Simulation summary

At the r2SCAN level, Tl2HfZrS4Cl2 (Pm) shows a cell volume V of 268.2 Å³ and a number of formula units Z of 1.

At the PBEsol level, rhombohedral Sc2Rh4ZnIn (R-3m) shows a unit cell volume (hexagonal axes, Z = 3) of 367.2 Å³.

According to PBEsol, hexagonal ZrTi6Sb6 (P6/mmm) has a volume of the unit cell (13 atoms) of 250.9 Å³.

According to r2SCAN, gersdorffite (nickel arsenic sulfide) (P213) has a unit cell volume (12 atoms) of 182.9 Å³ and a volume per atom of 15.24 Å³.

At the r2SCAN level, orthorhombic ZnBeScAlO5 (Pbam) shows a cell volume V of 352.4 Å³ and a number of atoms in the cell of 36.

At the PBE level, TiN (titanium nitride) shows a volume of the conventional unit cell of 76.67 Å³, a number of formula units Z of 4 and a volume per atom of 9.584 Å³.

At the MS2 level, orthorhombic MoN (molybdenum mononitride) (Pnma) shows a unit cell volume of 80.09 Å³, a number of formula units Z of 4 and a volume per atom of 10.01 Å³.

According to r2SCAN, triclinic In2PO5 (P-1) has a unit-cell volume of 201.0 Å³ and a number of atoms in the cell of 16.

At the r2SCAN+U level, monoclinic Bi16CdNi7O48 (C2/m) shows a cell volume (144 atoms) of 1839 Å³.

At the PBE level, fluorite-type ytterbium(II) fluoride shows a unit cell volume of 179.9 Å³ and a number of formula units Z of 4.

At the r2SCAN level, monoclinic Pd6PtIn (C2/m) shows a conventional cell volume (16 atoms) of 247.2 Å³.

At the r2SCAN level, tetragonal LaAgAs2 (P4/nmm) shows a volume of the unit cell of 181.4 Å³ and a number of atoms in the cell of 8.

At the PBEsol level, ZnHgO2 (R-3m) shows a unit cell volume (hexagonal axes) of 160.0 Å³ and a number of atoms in the cell of 12.

According to r2SCAN+U, Ra2CrTaO6 (Fm-3m) has a volume of the unit cell (Z = 4) of 545.6 Å³.

According to r2SCAN, monoclinic Sc8Al2Sn (C2/m) has a unit-cell volume of 489.3 Å³ and a number of atoms in the cell of 22.

At the PBEsol level, Sc3AsS (Pnma) shows a unit cell volume (Z = 4) of 369.2 Å³.

According to r2SCAN0, Sn8Ge7VF48 (Fmmm) has a unit cell volume of 4575 Å³ and a number of formula units Z of 4.

At the r2SCAN level, tetragonal Mo3P (trimolybdenum phosphide) (I-42m) shows a unit-cell volume (32 atoms) of 462.4 Å³.

At the PET-OMat-S (machine-learned potential) level, tetragonal Ti8NiZn3 (P4/mmm) shows a cell volume V (Z = 1) of 190.8 Å³.

At the r2SCAN level, monoclinic LiLa(CN2)2 (C2/c) shows a volume of the conventional unit cell (Z = 4) of 398.4 Å³.

At the PBEsol level, B5Al2P4As3 (R3m) shows a unit-cell volume (hexagonal axes, Z = 3) of 613.8 Å³.

According to HSE06, tetragonal SrMg2Ag4 (I4/mmm) has a volume of the conventional unit cell of 306.5 Å³ and a number of formula units Z of 2.

According to r2SCAN+rVV10, orthorhombic CsRbPdC2 (Pmn21) has a unit cell volume of 273.4 Å³ and a number of atoms in the cell of 10.

According to HSE06, hexagonal LaAlSi (P-6m2) has a unit cell volume (Z = 1) of 68.35 Å³.